Simulation summary

- Au2CsF8Li in Imm2: GGA-PBEsol lowest optical phonon frequency at Γ (imaginary shown as negative) -201.4 cm^-1, mean clamped-ion dielectric constant 2.425, directionally averaged long-wavelength refractive index 1.557
- Ba2NbO6Tb in I4/m, (110) face, O termination above 2 Ba and, on the other side, O termination above TbNbO2: r²SCAN γ_avg 1.06 J/m2, ESS − EV (filled surface states) 0.73 eV, mean direction-averaged surface stress (tensile positive) 1.2 N/m
- Au2SnZn4 in P42/mnm: r²SCAN calculated energy gap including spin-orbit interaction 0.00 eV
- Li2NpSe6Sn3 in C2/m: r²SCAN+rVV10 shifted to the HSE06 gap calculated absorption edge offset above Eg 0.19 eV, absorption threshold for vertical transitions at α = 10 μm⁻¹ 1.52 eV, direct contribution to the absorption coefficient at 589 nm 11 per μm, ideal PCE at 0.5 μm absorber thickness (direct transitions only) 26.6 %
- B3EuLiS6 in Cc: r²SCAN saturation magnetization 0.36 T
- Tl4CrPu3S8 in R-3m: r²SCAN+rVV10 distance to the convex hull 44 meV atom⁻¹, atomization energy per atom 4.36 eV per atom, theoretical density 7.64 g/cm³, ΔHf (incl. SOC) -1.262 eV per atom
- CdO6Pb2Te in C2/c: r²SCAN average on-site force constant of Pb 96 N/m, average on-site force constant of Cd 125 N/m, average on-site force constant of Te 656 N/m, average on-site force constant of O 171 N/m
- Zn2GaAl8 in C2/m: r²SCAN Im ε_inter at ħω = 0.5 eV 178, Im ε_inter at ħω = 0.75 eV 79, Im ε_inter at ħω = 1 eV 32, Im ε_inter at ħω = 1.25 eV 20, Im ε_inter at ħω = 1.5 eV 21, Im ε_inter at ħω = 2 eV 36